Ba$_5$Ru$_2$O$_9$Br$_2$ (space group P6$_3$/mmc), calculated at 600 K
functional: r2SCAN meta-GGA
frequency ω at which the normalized cumulative κ$_L$ reaches 50%: 42 cm^-1
frequency ω at which the normalized cumulative κ$_L$ reaches 90%: 474 cm^-1